Task: estimate the r2SCAN+rVV10 result for β-AuSe (C2/m).
Answer: D(E$_F$) 0.041 per eV per atom

Task: estimate the r2SCAN+rVV10 result for the (101) surface of Cs2HgSiTe4 (I-42m).
Answer: surface formation energy 0.34 J m-2

Task: estimate the r2SCAN+rVV10 result for AgPd$_2$Te$_4$ (No. 227).
Answer: plasma frequency ω$_p$ 2.82 eV, Fermi-surface rms average of v$_F$ 3.66 ×10⁵ m/s and product of resistivity and mean free path 24.6 ×10⁻¹⁶ Ω m²

Q: What does r2SCAN meta-GGA give for Ti$_2$MnIr$_2$AgGa$_2$ (No. 115)?
A: The magnitude of the Mn spin magnetic moment with spin-orbit coupling is 3.53 μB.

Task: estimate the rVV10 result for NbWS$_4$ (No. 38).
Answer: mean density of states in a window of roughly ±0.2 eV centred on E$_F$ 0.472 states/eV per atom

Task: estimate the r2SCAN meta-GGA result for K$_2$NiH$_6$ (No. 225).
Answer: number of 3p electrons per potassium atom in filled states 6.0, barycentre of the filled part of the K 3p band referenced to the valence band edge E$_v$ -11.53 eV, number of 3d electrons per nickel atom in filled states 8.7, barycentre of the filled part of the Ni 3d band referenced to the valence band edge E$_v$ -0.59 eV, number of 1s electrons per hydrogen atom in filled states 1.3 and barycentre of the filled part of the H 1s band referenced to the valence band edge E$_v$ -1.08 eV

Q: What does HSE06+SOC give for Bi2AsS2 (C2/m)?
A: The undoped σ/τ along the least conducting axis at 300 K is 0.069 ×10¹⁸ per Ω m s, the undoped σ/τ along the least conducting axis at 600 K is 0.41 ×10¹⁸ per Ω m s and the undoped σ/τ along the least conducting axis at 900 K is 0.82 ×10¹⁸ per Ω m s.

Q: What does r2SCAN meta-GGA give for Sc$_5$RhIr$_4$ (No. 123)?
A: The Rh-site V$_{zz}$ is 0.49 ×10²¹ V/m² and the asymmetry parameter of the electric field gradient at Rh is 0.00.

Q: What does HSE06 hybrid DFT give for orthorhombic ZnSnN$_2$ (No. 33)?
A: The calculated smallest direct band-gap energy E$_g$,dir is 1.36 eV and the calculated band gap with SOC is 1.36 eV.

Task: estimate the HSE06, as a correction to r2SCAN+rVV10 result for the (010) surface of Cu2CdSiS4 (Pmn21).
Answer: surface HSE06-calculated ionization energy (IE) 5.89 eV and surface electron affinity χ calculated with HSE06 3.50 eV

Task: estimate the r2SCAN meta-GGA result for Mg$_2$RhAl$_4$Ge$_2$ (No. 139).
Answer: formation energy from the elements -0.41 eV atom⁻¹

Q: What does PET-OMat-S (machine-learned potential) give for Ir4Ru5 (I4/mmm)?
A: The formation energy from the elements is 0.04 eV atom⁻¹.

Q: What does r2SCAN+rVV10 give for PS$_2$ (No. 5)?
A: The calculated energy band gap of an isolated layer is 2.49 eV and the calculated smallest direct gap of the isolated layer is 2.79 eV.

Task: estimate the DFT-LDA result for AuS$_2$Cl (No. 20) (remark: doubtful: it relaxed to a cell whose proportions differ from the given one's by over 8%; without LO-TO splitting).
Answer: ω$_{max}$(Γ) 631 cm^-1

Q: What does HSE06 hybrid DFT give for C$_{46}$H$_{26}$Cl$_6$ (No. 2)?
A: The calculated energy gap is 0.43 eV.

Task: estimate the r2SCAN+U result for MnIrO4 (I41md).
Answer: R at λ = 450 nm 29 %, R at λ = 550 nm 27 %, R at λ = 633 nm 23 % and R at λ = 650 nm 22 %